DFT results

1. Sn(SO3)2 (P2_1/c), hydrogen interstitial (H_i): DFT-HSE06 (+1/-1) level relative to the valence band maximum 3.04 eV, (+1/-1) level's depth below the conduction band minimum 1.34 eV
2. LaZnPO (P4/nmm), F on O's site: DFT-HSE06 (remark: further charges may be stable) (+1/0) level relative to the valence band maximum 1.43 eV, (+1/0) level's depth below the conduction band minimum 0.00 eV
3. amorphous sodium-silicon-oxygen (22.2 at.% Na, 22.2 at.% Si and 55.6 at.% O), chromium dopant on a silicon site (CrSi), ⟨…⟩ over sites: DFT-r2SCAN (remark: the same calculation in HSE06 failed its lab check; a learned potential made the glass) (+2/+1) level relative to the valence band maximum -0.63 eV, (+1/0) level relative to the valence band maximum 0.86 eV, (0/-1) level relative to the valence band maximum 2.89 eV, (-1/-2) level relative to the valence band maximum 4.26 eV
4. MgCd2ZnTe4 (I-4), fluorine dopant on a tellurium site (FTe): DFT-HSE06 (+1/-1) level relative to the valence band maximum 1.50 eV, (+1/-1) level's depth below the conduction band minimum 0.64 eV
5. Ag2MgGeO4 (I-4), antimony dopant on a germanium site (SbGe): DFT-HSE06 (+1/0) level relative to the valence band maximum 1.93 eV, (+1/0) level's depth below the conduction band minimum 0.05 eV
6. cubic diamond (C), substitutional nitrogen complexed with substitutional phosphorus (NC–PC): DFT-r2SCAN (+2/+1) level relative to the valence band maximum 1.44 eV, (+1/0) level relative to the valence band maximum 2.56 eV
7. α-NaFeO2-type SrHfN2, oxygen dopant on a nitrogen site (ON): DFT-HSE06 (+1/0) level relative to the valence band maximum 1.19 eV, (+1/0) level's depth below the conduction band minimum 0.00 eV
8. monoclinic HfO2 (P2_1/c), magnesium dopant on a hafnium site complexed with a strontium dopant on a hafnium site (MgHf–SrHf): DFT-HSE06 (remark: the host may rearrange around Mg_Hf–Sr_Hf(+1); a lower state of Mg_Hf–Sr_Hf(+1) may be missing; the host may rearrange around Mg_Hf–Sr_Hf(0)) (+1/0) level relative to the valence band maximum 0.69 eV, (+1/0) level's depth below the conduction band minimum 5.00 eV